Computed values

DFT (r2SCAN) run on zincblende gallium monoarsenide (space group F4̄3m, cubic) finished: average electron effective mass = 0.05 m₀; vs experimental value: electron mass 0.067 m_e (cubic, 300 K)